Calculated properties

## BiInTe [Pnma], at 600 K
r²SCAN+rVV10 results
cubic forces at classical thermal displacements percent of harmonic: 28
four phonon percent of heat carrying phonons scattering: 18
tunnelling percent of conductivity: 5

## GePS [Pnna, no. 52], 300 K
r²SCAN+rVV10 results
cubic forces at classical thermal displacements percent of harmonic: 15
four phonon percent of heat carrying phonons scattering: 10
tunnelling percent of conductivity: 2

## FeAsS [P21/c], at 300 K
DFT-r2SCAN results
cubic forces at classical thermal displacements percent of harmonic: 11
four phonon percent of heat carrying phonons scattering: 2
tunnelling percent of conductivity: 0.00

## SrIn2S4 [Cccm, no. 66], 300 K
r²SCAN+rVV10 results
cubic forces at classical thermal displacements percent of harmonic: 18
four phonon percent of heat carrying phonons scattering: 7
tunnelling percent of conductivity: 5

## CsW3Cl9 [P-3, no. 147], 600 K
r²SCAN+U+rVV10 results
cubic forces at classical thermal displacements percent of harmonic: 25
four phonon percent of heat carrying phonons scattering: 29
tunnelling percent of conductivity: 36

## ZnRuTeO6 [P42nm], at 600 K
DFT-r2SCAN results
cubic forces at classical thermal displacements percent of harmonic: 19
four phonon percent of heat carrying phonons scattering: 9
tunnelling percent of conductivity: 8

## NiCoF4 [Cmmm, no. 65], 300 K
r²SCAN+U results
cubic forces at classical thermal displacements percent of harmonic: 20
four phonon percent of heat carrying phonons scattering: 11
tunnelling percent of conductivity: 2

## MnGa2S4 [P-42m, no. 111], 600 K
DFT-r2SCAN results
cubic forces at classical thermal displacements percent of harmonic: 26
four phonon percent of heat carrying phonons scattering: 17
tunnelling percent of conductivity: 2

## TlFeSe2 [C2/m, no. 12], 300 K
r²SCAN+rVV10 results
cubic forces at classical thermal displacements percent of harmonic: 21
four phonon percent of heat carrying phonons scattering: 26
tunnelling percent of conductivity: 16

## MgCrO4 [C2/m, no. 12], 300 K
DFT-r2SCAN results
cubic forces at classical thermal displacements percent of harmonic: 14
four phonon percent of heat carrying phonons scattering: 38
tunnelling percent of conductivity: 39

## BaTaF7 [Pa-3], at 300 K
DFT-r2SCAN results
cubic forces at classical thermal displacements percent of harmonic: 16
four phonon percent of heat carrying phonons scattering: 17
tunnelling percent of conductivity: 43

## spinel ZnGa2O4 [Fd-3m], at 600 K
DFT-r2SCAN results
cubic forces at classical thermal displacements percent of harmonic: 20
four phonon percent of heat carrying phonons scattering: 9
tunnelling percent of conductivity: 7

## Al2S3 [R-3c, no. 167], 600 K
DFT-r2SCAN results
cubic forces at classical thermal displacements percent of harmonic: 21
four phonon percent of heat carrying phonons scattering: 10
tunnelling percent of conductivity: 13

## ZnTiN2 [I-42d, no. 122], 600 K
DFT-r2SCAN results
cubic forces at classical thermal displacements percent of harmonic: 23
four phonon percent of heat carrying phonons scattering: 9
tunnelling percent of conductivity: 2

## Cu2SnSeS2 [Cmc21, no. 36], 300 K
DFT-r2SCAN results
cubic forces at classical thermal displacements percent of harmonic: 24
four phonon percent of heat carrying phonons scattering: 18
tunnelling percent of conductivity: 3

## AgZrSi2O7 [C2], at 300 K
DFT-r2SCAN results
cubic forces at classical thermal displacements percent of harmonic: 14
four phonon percent of heat carrying phonons scattering: 19
tunnelling percent of conductivity: 18